Computed values

- SnHfS2 (R-3m): r²SCAN DOS at E_F 0.46 per eV per atom
- Ba3Si4 (Immm): r²SCAN reflectance (λ = 450 nm) 37 %, reflectance (λ = 550 nm) 34 %, reflectance (λ = 633 nm) 31 %, reflectance (λ = 650 nm) 31 %
- BiLaO4 (C2/c): GGA-PBEsol average electron effective mass 0.37 m_0
- ZrAuGa2 (P4/mmm): GGA-PBEsol elastic modulus C13 94.06 GPa, elastic modulus C33 190.5 GPa, elastic modulus C44 63.16 GPa, intraband plasma frequency ω_p (isotropic average) 5.002 eV, bare in-plane plasma frequency ω_p,ab 4.702 eV, c-axis Drude plasma frequency 5.553 eV
- low quartz (silicon(IV) oxide), complex formed by a native O interstitial and a Ge-on-Si substitution: PBE0 E_bind ((Ge_Si-O_i)⁰ from Ge_Si⁰ + O_i⁰, > 0 is attractive) 0.06 eV
- In6AgBa (P4/mmm): PET-OMat-S (machine-learned potential) lowest zone-centre optic mode frequency (negative when imaginary) -47.33 1/cm
- BaAu5In (R-3m): r²SCAN 5p orbital population per In atom (occupied states) 2.5, centre of gravity of the occupied In 5p states with respect to the Fermi energy -3.01 eV
- Co5LaGe3 (Cmcm): r²SCAN largest sphere-integrated spin magnetic moment 1.82 μB, stabilization energy of the best altermagnetic state over the best competing magnetic state -72 meV per magnetic atom
- Ga12RuY4 (Im-3m): r²SCAN average partial charge on yttrium by Bader partitioning 1.56 e, average partial charge on ruthenium by Bader partitioning -0.88 e, average partial charge on gallium by Bader partitioning -0.45 e
- BaLaAgSe3 (Pnma): r2SCAN+rVV10 average electron effective mass 1.00 m_0
- NaY13Mg4Zr2Os2Rh18 (P4/mmm): r²SCAN bulk modulus K 110 GPa
- InAlAs2 (110) contacted by NiGe: r2SCAN with HSE06 band edges (remark: this method failed a lab check: a barrier's change between two contacts on one III–V crystal; this method failed a lab check: a barrier's change between two nitrides or other such compounds on Si or Ge) n-type Schottky barrier 0.52 eV, p-type Schottky barrier 0.84 eV
- P-3m1 La2O3(0001) on Pnma SrIn2O4(100), fit 2: r2SCAN+rVV10 with HSE06 band edges VBM of La2O3 relative to SrIn2O4 0.130 eV, CBM of La2O3 relative to SrIn2O4 1.92 eV
- HfSe2/MoxW1−xTe2 (x = 0.5) bilayer: r2SCAN+rVV10 interlayer binding energy 15.52 meV Å⁻², separation between the two sheets 3.655 Å, interlayer dipole step 0.131 eV
- Pb2TiNbO6 (P4/mmm), -1% biaxial strain in the (001) plane: HSE06 lowest zone-centre optic mode frequency (negative when imaginary) -36.06 1/cm
- Hf3Ba4O10 (I4/mmm): r²SCAN elastic compliance sum S11 + S12 at 0 K 3.17 1/TPa, elastic compliance S13 at 0 K -0.96 1/TPa, elastic compliance S33 at 0 K 4.64 1/TPa
- V4Ba3O13 (C2/c), holes in the valence band: HSE06+SOC (remark: The holes are so heavy that they may hop rather than move in bands, which the calculation assumes) (PF/τ)_max (300 K) 9.5 ×10¹⁰ W/(m K² s), (PF/τ)_max (600 K) 8.1 ×10¹⁰ W/(m K² s), (PF/τ)_max (900 K) 7.2 ×10¹⁰ W/(m K² s)
- MnTi2S6 (C2/m): HSE06 high-frequency dielectric constant 12.3, optical refractive index 3.51, Δn 1.707, reflectivity below the band gap 0.310, electronic polarizability 33.0 Å³ per formula unit
- SrSiN2 (P21/c), holes: HSE06+SOC Seebeck coefficient S at T = 600 K and doping concentration 1e+18 cm⁻³ 679 μV K⁻¹, Seebeck coefficient S at T = 600 K and doping concentration 1e+19 cm⁻³ 482 μV K⁻¹, Seebeck coefficient S at T = 600 K and doping concentration 1e+20 cm⁻³ 290 μV K⁻¹, Seebeck coefficient S at T = 600 K and doping concentration 1e+21 cm⁻³ 131 μV K⁻¹
- AlCuKF6 (Pnma): r²SCAN (remark: elastically unstable) elastic stiffness constant C11 99.3 GPa, elastic stiffness constant C12 24.2 GPa, elastic stiffness constant C13 26.6 GPa, elastic stiffness constant C22 138 GPa, elastic stiffness constant C23 32.4 GPa, elastic stiffness constant C33 92.4 GPa
- PuPaZn2O8 (Cmmm): r²SCAN Pu magnetic moment 1.03 μB
- CuNi2Fe (Pmmm): r²SCAN nearest-neighbour Fe–Ni distance 2.48 Å, nearest-neighbour Ni–Cu distance 2.48 Å
- Ni2CoS4 (Imma): r²SCAN 3d orbital population per Ni atom (occupied states) 8.6, centre of gravity of the occupied Ni 3d states with respect to the Fermi energy -2.50 eV, 3d orbital population per Co atom (occupied states) 7.7, centre of gravity of the occupied Co 3d states with respect to the Fermi energy -2.12 eV, 3p orbital population per S atom (occupied states) 4.5, centre of gravity of the occupied S 3p states with respect to the Fermi energy -4.47 eV
- Fe2VP3O12 (C2/c): HSE06 calculated minimum direct band gap 3.42 eV